Calculated properties

r²SCAN predicts that Zr₂TiIn (No. 12) has a Zr–Ti nearest-neighbor distance of 2.93 Å and a Zr–In nearest-neighbor distance of 3.05 Å.

r²SCAN gives AgNO₃ (No. 18) a N–O nearest-neighbor distance of 1.26 Å and an Ag–O nearest-neighbor distance of 2.39 Å.

r²SCAN+rVV10 gives CdBeTe₂ (No. 115) a Be–Te nearest-neighbor distance of 2.49 Å and a Cd–Te nearest-neighbor distance of 2.79 Å.

r²SCAN gives Ti₄TaMn (No. 12) a Ti–Mn nearest-neighbor distance of 2.40 Å and a Ta–Mn nearest-neighbor distance of 2.72 Å.

r²SCAN predicts that Fe2P-type Pt₂Ge has a Pt–Ge nearest-neighbor distance of 2.43 Å.

r²SCAN+rVV10 predicts that Tl3As2Br9 (Cm) has an As–Br nearest-neighbor distance of 2.47 Å and a Tl–Br nearest-neighbor distance of 3.31 Å.

r²SCAN+U gives MgNi₂TeO₆ (No. 14) a Te–O nearest-neighbor distance of 1.92 Å, a Mg–O nearest-neighbor distance of 1.93 Å and a Ni–O nearest-neighbor distance of 2.01 Å.

r²SCAN gives PtZn8 (I4/mmm) a NN Zn–Zn separation of 2.69 Å and a Pt–Zn nearest-neighbor distance of 2.70 Å.

r²SCAN+rVV10 predicts that CsHg₂AuCl₈ (No. 2) has an Au–Cl nearest-neighbor distance of 2.31 Å, a Hg–Cl nearest-neighbor distance of 2.32 Å and a Cs–Cl nearest-neighbor distance of 3.40 Å.

r²SCAN predicts that BaZn2In2 (P4/nmm) has a Zn–In nearest-neighbor distance of 2.74 Å and a Ba–In nearest-neighbor distance of 3.60 Å.

r²SCAN gives Sc₂Rh₃Si₅ (No. 15) a Rh–Si nearest-neighbor distance of 2.29 Å and a Sc–Si nearest-neighbor distance of 2.90 Å.

r²SCAN gives FrAsP₂O₈ (No. 147) a P–O nearest-neighbor distance of 1.48 Å, an As–O nearest-neighbor distance of 1.82 Å and a Fr–O nearest-neighbor distance of 3.15 Å.

r²SCAN+U gives BaFe₂O(BO₃)₂ (No. 155) a B–O nearest-neighbor distance of 1.37 Å, a Fe–O nearest-neighbor distance of 1.78 Å and a Ba–O nearest-neighbor distance of 2.73 Å.

r²SCAN predicts that CaMgZn₂H₈ (No. 147) has a Zn–H nearest-neighbor distance of 1.62 Å, a Mg–H nearest-neighbor distance of 1.92 Å and a Ca–H nearest-neighbor distance of 2.49 Å.

r²SCAN+U+rVV10 gives Rb3Mn2I2Cl5 (I4/mmm) a Mn–Cl nearest-neighbor distance of 2.54 Å, a Mn–I nearest-neighbor distance of 2.88 Å and a Rb–Cl nearest-neighbor distance of 3.42 Å.

r²SCAN gives Fe₃Co₄Rh (No. 123) a Fe–Co nearest-neighbor distance of 2.44 Å and a Co–Rh nearest-neighbor distance of 2.52 Å.